Simulation summary

| compound | symmetry | method | result |
|---|---|---|---|
| CdPd2PtO6 | Cmmm | r2SCAN | ρλ figure of merit along the worst transport axis 952 ×10⁻¹⁶ Ω m² |
| Zn2Cu4Mg | I4/mmm, No. 139 | r2SCAN | ρλ figure of merit along the worst transport axis 10.0 ×10⁻¹⁶ Ω m² |
| Hf4Ir5Zn | P4/mmm | r2SCAN | ρλ figure of merit along the worst transport axis 151 ×10⁻¹⁶ Ω m² |
| Pt4Pd2La2Si | I4/mmm, No. 139 | r2SCAN | ρλ figure of merit along the worst transport axis 25.6 ×10⁻¹⁶ Ω m² |
| Ru5TaY2Si2 | P4/mbm, No. 127 | r2SCAN | ρλ figure of merit along the worst transport axis 38.0 ×10⁻¹⁶ Ω m² |
| MnGeAsO | P4/nmm | r2SCAN+rVV10 | ρλ figure of merit along the worst transport axis 346 ×10⁻¹⁶ Ω m² |
| Mn2ErSi2 | I4/mmm, No. 139 | r2SCAN | ρλ figure of merit along the worst transport axis 19.6 ×10⁻¹⁶ Ω m² |
| Y3Mg3Pt2Ga | P-62m | r2SCAN | ρλ figure of merit along the worst transport axis 32.1 ×10⁻¹⁶ Ω m² |
| InLaGe2 | P42mc, No. 105 | r2SCAN | ρλ figure of merit along the worst transport axis 108 ×10⁻¹⁶ Ω m² |
| Hf4Cu2In5 | P2/m | r2SCAN | ρλ figure of merit along the worst transport axis 36.5 ×10⁻¹⁶ Ω m²; spin polarization of the current -17 % |
| InZr3Sc6 | P21/m, No. 11 | r2SCAN | ρλ figure of merit along the worst transport axis 91.8 ×10⁻¹⁶ Ω m²; spin polarization of the current -7 % |
| Rh5Ni2Cr | I4/mmm, No. 139 | r2SCAN | ρλ figure of merit along the worst transport axis 7.59 ×10⁻¹⁶ Ω m²; spin polarization of the current -39 % |
| CuNi3La4 | Pmm2, No. 25 | r2SCAN | ρλ figure of merit along the worst transport axis 20.6 ×10⁻¹⁶ Ω m² |
| PtLa6As2S3 | C2/m, No. 12 | r2SCAN+rVV10 | ρλ figure of merit along the worst transport axis 51.7 ×10⁻¹⁶ Ω m²; spin polarization of the current 3 % |
| Bi2Ir2Zr5 | Cmce, No. 64 | r2SCAN | ρλ figure of merit along the worst transport axis 35.8 ×10⁻¹⁶ Ω m² |
| La2Ni4Al5 | Fmmm | r2SCAN | ρλ figure of merit along the worst transport axis 23.8 ×10⁻¹⁶ Ω m² |